DFT results

1. TaGaSr2O6 in I4/m: the RPA on formation and cohesion (on r2SCAN's orbitals) RPA atomization energy per atom 5.92 eV/atom, random-phase-approximation (RPA) formation energy -3.06 eV/atom
2. SiOCl2 in P-1: r2SCAN+rVV10 electron density-of-states effective mass 0.54 m₀, CB effective density of states at room temperature 1e+19 cm⁻³, energy difference between the first and second conduction bands 0.63 eV, hole mass 5.5 m₀, density-of-states mass md* for holes 8.1 m₀, NV (300 K) 5.8e+20 cm⁻³
3. ordered Ge0.8Sn0.2 in C2/m: HSE06 (remark: doubtful: it includes the strain energy of another functional's geometry) formation energy 0.04 eV/atom
4. Cu3AsS4 in I-42m, Cu vacancy, site 2a at 0 0 0: r2SCAN with HSE06 band edges acceptor ionization energy (0/-1) 0.03 eV, (0/-1) level's depth below the conduction band minimum 0.70 eV
5. Ti4N3 in I4/mmm: r²SCAN dNN(Ti–N) 2.00 Å
6. ZnAuPdBa in R3m: r²SCAN barium 5d density of states at the Fermi energy per eV per barium atom 0.40, palladium 4d density of states at the Fermi energy per eV per palladium atom 0.13, gold 5d density of states at the Fermi energy per eV per gold atom 0.050, zinc 3d density of states at the Fermi energy per eV per zinc atom 0.007
7. α-quartz SiO2 in P3221, S_O–Zr_Si center: HSE06 (remark: some electrons of S_O–Zr_Si(-2) may be the host's own) net magnetic moment of the defect with charge -2 0 μB
8. Al2Ga2Mn3 in C2/m: r²SCAN B0 99 GPa
9. NiPd3 in Pnnm: r²SCAN dNN(Ni–Pd) 2.61 Å
10. Np2O5Cl4 in P-1: r2SCAN+rVV10 ΔE_hull 104 meV atom⁻¹, cohesive energy Ec 4.77 eV/atom, crystal density 4.78 g cm⁻³, formation energy E_f calculated with spin–orbit coupling (SOC) -2.137 eV/atom
11. TaZr2HfN in P4/mmm: r²SCAN lightness in the CIE L*a*b* color space 79, a* (CIELAB colour) 0.00, CIELAB b* (+ yellow, − blue) 5, colour coordinate C* (CIELAB) 5
12. Cs3Cu2I in P4/mmm: LAK (remark: doubtful: it includes the strain energy of another functional's geometry) formation energy -0.41 eV/atom